First-principles data

When a-Ge₀.₃₈Te₀.₂₂Se₀.₄ is calculated with r2SCAN+rVV10 (remark: a learned potential made the glass), the average Ge Born effective charge Z* is 2.26 e, the average Se Born effective charge Z* is -1.61 e and the average Te Born effective charge Z* is -0.96 e.